First-principles data

[r²SCAN+rVV10 and r²SCAN] rhombohedral InSbTe3 (R3m) (remark: signs depend on the cell's orientation): piezoelectric modulus e15 = 2.21 C m⁻², piezoelectric modulus e22 = 2.31 C m⁻², piezoelectric modulus e31 = 0.40 C m⁻², piezoelectric modulus e33 = 0.70 C m⁻²
[r2SCAN meta-GGA] triclinic Sr2As6O11 (P1) (remark: signs depend on the cell's orientation): piezoelectric modulus e21 = 0.03 C m⁻², piezoelectric modulus e22 = -0.22 C m⁻², piezoelectric modulus e23 = -0.01 C m⁻², piezoelectric modulus e24 = -0.09 C m⁻², piezoelectric modulus e25 = -0.10 C m⁻², piezoelectric modulus e26 = 0.37 C m⁻²
[r²SCAN+rVV10 and r²SCAN] Mg3Si4O10(O2) (Cc) (remark: signs depend on the cell's orientation): piezoelectric modulus e31 = 0.01 C m⁻², piezoelectric modulus e32 = 0.00 C m⁻², piezoelectric modulus e33 = 0.01 C m⁻², piezoelectric modulus e35 = 0.01 C m⁻²
[r²SCAN+rVV10 and r²SCAN] BaCaMgBi2 (Cmc21) (remark: signs depend on the cell's orientation): piezoelectric modulus e15 = 0.10 C m⁻², piezoelectric modulus e24 = 0.21 C m⁻², piezoelectric modulus e31 = -0.06 C m⁻², piezoelectric modulus e32 = 0.42 C m⁻², piezoelectric modulus e33 = -0.18 C m⁻²
[r²SCAN+U and HSE06] Bi6FeNb3O18 (P1) (remark: signs depend on the cell's orientation): piezoelectric modulus e21 = -2.97 C m⁻², piezoelectric modulus e22 = -4.11 C m⁻², piezoelectric modulus e23 = -1.71 C m⁻², piezoelectric modulus e24 = -0.61 C m⁻², piezoelectric modulus e25 = -0.10 C m⁻², piezoelectric modulus e26 = -0.04 C m⁻²
[r2SCAN meta-GGA] beta-lithium beryllium silicate (remark: signs depend on the cell's orientation): piezoelectric modulus e31 = 0.11 C m⁻², piezoelectric modulus e32 = -0.11 C m⁻², piezoelectric modulus e33 = 0.00 C m⁻², piezoelectric modulus e35 = -0.21 C m⁻²
[r2SCAN meta-GGA] monoclinic CdCu2SiSe3S (Cm) (remark: signs depend on the cell's orientation): piezoelectric modulus e31 = -0.05 C m⁻², piezoelectric modulus e32 = 0.15 C m⁻², piezoelectric modulus e33 = 0.07 C m⁻², piezoelectric modulus e35 = 0.01 C m⁻²
[r²SCAN+rVV10 and r²SCAN] Ca2ZnBi2 (Cmc21) (remark: signs depend on the cell's orientation): piezoelectric modulus e15 = -0.06 C m⁻², piezoelectric modulus e24 = -0.18 C m⁻², piezoelectric modulus e31 = -0.38 C m⁻², piezoelectric modulus e32 = -0.75 C m⁻², piezoelectric modulus e33 = 1.57 C m⁻²
[r2SCAN meta-GGA] Bi3TiSbO9 (P21) (remark: signs depend on the cell's orientation): piezoelectric modulus e34 = -0.42 C m⁻², piezoelectric modulus e36 = 0.18 C m⁻²
[r2SCAN meta-GGA] orthorhombic ScMg2PN4 (Pmn21) (remark: signs depend on the cell's orientation): piezoelectric modulus e15 = -0.28 C m⁻², piezoelectric modulus e24 = -0.37 C m⁻², piezoelectric modulus e31 = -0.84 C m⁻², piezoelectric modulus e32 = -0.66 C m⁻², piezoelectric modulus e33 = 2.02 C m⁻²
[r²SCAN+rVV10 and r²SCAN] triclinic AlGaMgTe3Se (P1) (remark: signs depend on the cell's orientation): piezoelectric modulus e11 = 0.01 C m⁻², piezoelectric modulus e12 = 0.01 C m⁻², piezoelectric modulus e13 = 0.03 C m⁻², piezoelectric modulus e14 = 0.09 C m⁻², piezoelectric modulus e15 = 0.00 C m⁻², piezoelectric modulus e16 = -0.01 C m⁻²
[r2SCAN meta-GGA] La3(TeO6)(BO3) (P63) (remark: signs depend on the cell's orientation): piezoelectric modulus e14 = -0.11 C m⁻², piezoelectric modulus e15 = 0.16 C m⁻², piezoelectric modulus e31 = -0.11 C m⁻², piezoelectric modulus e33 = -0.17 C m⁻²
[r2SCAN meta-GGA] beta-silver gallium oxide (remark: signs depend on the cell's orientation): piezoelectric modulus e15 = -0.13 C m⁻², piezoelectric modulus e24 = -0.41 C m⁻², piezoelectric modulus e31 = -0.23 C m⁻², piezoelectric modulus e32 = -0.44 C m⁻², piezoelectric modulus e33 = 0.55 C m⁻²
[r2SCAN meta-GGA] orthorhombic calcium gallate (Pna21) (remark: signs depend on the cell's orientation): piezoelectric modulus e15 = 0.55 C m⁻², piezoelectric modulus e24 = 0.21 C m⁻², piezoelectric modulus e31 = 0.06 C m⁻², piezoelectric modulus e32 = 0.17 C m⁻², piezoelectric modulus e33 = 0.75 C m⁻²
[r2SCAN meta-GGA] monoclinic Be2Ge2As3P (C2) (remark: signs depend on the cell's orientation): piezoelectric modulus e34 = -0.11 C m⁻², piezoelectric modulus e36 = -0.08 C m⁻²
[r2SCAN meta-GGA] trigonal AlBaSiH (P3m1) (remark: signs depend on the cell's orientation): piezoelectric modulus e15 = 0.18 C m⁻², piezoelectric modulus e22 = 0.20 C m⁻², piezoelectric modulus e31 = -0.25 C m⁻², piezoelectric modulus e33 = -0.29 C m⁻²
[r2SCAN meta-GGA] orthorhombic ordered Hf0.5Ti0.5O2 (P21212) (remark: signs depend on the cell's orientation): piezoelectric modulus e14 = -0.44 C m⁻², piezoelectric modulus e25 = -0.41 C m⁻², piezoelectric modulus e36 = 0.49 C m⁻²